First-principles data

## Zr8Co7Bi8 intermetallic (Pm, No. 6)
DFT-r2SCAN results
heat of formation: -0.4 eV per atom

## SmPdGa intermetallic (Pnma, No. 62), (101) slab
DFT-r2SCAN results
remark: on (101), S nearest to Pd and Sm, H to Pd
dissociation barrier of adsorbed H2S (r2SCAN): 0.17 eV
TS energy for H2S bond scission calculated with the r2SCAN meta-GGA: -0.602 eV